First-principles data

Calculations on rhombohedral Sc₄Ag₂InGa (space group R-3m) with r2SCAN yield a DOS at the Fermi level of 0.59 per eV per atom.

Calculations on monoclinic Ca₂Pd₂Pt (space group C2/c) with r2SCAN yield a DOS at the Fermi level of 0.32 per eV per atom.

Calculations on tetragonal BaPtAuSn₂ (space group P4/nmm) with r2SCAN yield a DOS at the Fermi level of 0.46 per eV per atom.

Calculations on monoclinic FeIr (space group C2/m) with r2SCAN yield a DOS at the Fermi level of 0.74 per eV per atom.

Calculations on Gd (space group Cmme) with r2SCAN yield a DOS at the Fermi level of 0.69 per eV per atom.

With r2SCAN, we obtain for trigonal BaSrMg₂In₂ (space group P-3m1) a DOS at the Fermi level of 0.45 per eV per atom.

Calculations on Ni2CuAgN (space group P4/mmm) with r2SCAN yield a DOS at the Fermi level of 0.48 per eV per atom.

With r2SCAN, we obtain for cubic V₆CoGe (space group Pm-3) a DOS at the Fermi level of 1.25 per eV per atom.

With r2SCAN, we obtain for hexagonal Zr₆FeAl₂ (space group P-62m) a DOS at the Fermi level of 0.98 per eV per atom.

With r2SCAN, we obtain for orthorhombic V₄Ge₂C (space group Pbam) a DOS at the Fermi level of 0.59 per eV per atom.

Calculations on monoclinic Y₃Pd₃Al₈ (space group C2/m) with r2SCAN yield a DOS at the Fermi level of 0.32 per eV per atom.

Calculations on rhombohedral V₆C₃N (space group R3) with r2SCAN yield a DOS at the Fermi level of 0.70 per eV per atom.

Calculations on trigonal AgInS₂ (space group P3m1) with r2SCAN+rVV10 yield a DOS at the Fermi level of 0.14 per eV per atom.

Calculations on trigonal ZrTi₃C₂ (space group P-3m1) with r2SCAN yield a DOS at the Fermi level of 0.55 per eV per atom.

Calculations on tetragonal Ca₂PtBi (space group P4/mmm) with r2SCAN+rVV10 yield a DOS at the Fermi level of 0.28 per eV per atom.

With r2SCAN, we obtain for hexagonal SrRh₆B₄ (space group P6/mmm) a DOS at the Fermi level of 0.28 per eV per atom.

With r2SCAN, we obtain for Ca2PdAg (space group P4/mmm) a DOS at the Fermi level of 0.41 per eV per atom.

With r2SCAN+rVV10, we obtain for hexagonal Ba₂PdAuP₂ (space group P-6m2) a DOS at the Fermi level of 0.20 per eV per atom.

With r2SCAN, we obtain for orthorhombic LaPd₂Al₄ (space group Pnma) a DOS at the Fermi level of 0.36 per eV per atom.

Calculations on Y8IrGa2 (space group C2/m) with r2SCAN yield a DOS at the Fermi level of 0.64 per eV per atom.

With r2SCAN, we obtain for monoclinic Zr₆IrZn₃ (space group P2₁/m) a DOS at the Fermi level of 0.73 per eV per atom.

Calculations on FeBi2 (space group I4/mcm) with r2SCAN yield a DOS at the Fermi level of 0.51 per eV per atom.

Calculations on LaPd3P (space group Aea2) with r2SCAN yield a DOS at the Fermi level of 0.19 per eV per atom.

Calculations on orthorhombic Sr₂PdPtGa₄ (space group Amm2) with r2SCAN yield a DOS at the Fermi level of 0.44 per eV per atom.